DFT-r2SCAN predicts that Y2V2Co15 (R-3m) has a unit cell volume (hexagonal axes) of 726.8 Å³, a number of formula units Z of 3 and a volume per atom of 12.75 Å³. optB88-vdW gives In<sub>2</sub>S<sub>2</sub>Se (R-3m, no. 166) a unit cell volume (hexagonal axes, 15 atoms) of 361.1 Å³. revTPSS gives InSb (Immm) a unit cell volume of 106.4 Å³, a number of formula units Z of 2 and a volume per atom of 26.60 Å³. DFT-r2SCAN predicts that Rb<sub>2</sub>KInI<sub>4</sub> (P2/m, no. 10) has a cell volume V of 377.4 Å³ and a number of atoms in the cell of 8. DFT-PBE predicts that HfTa<sub>2</sub>NbN<sub>4</sub> (Cmmm, no. 65) has a volume of the unit cell (Z = 2) of 175.9 Å³. DFT-PBE predicts that HgSiN2 (P3m1) has a unit cell volume (Z = 1) of 50.68 Å³. GFN1-xTB (tight binding) gives GeSi<sub>5</sub> (P3m1, no. 156) a unit cell volume of 134.0 Å³ and a number of atoms in the cell of 6. r2SCAN+rVV10 predicts that Cs₂KBiF₆ (I4/m) has a unit cell volume of 426.6 Å³ and a number of atoms in the cell of 20.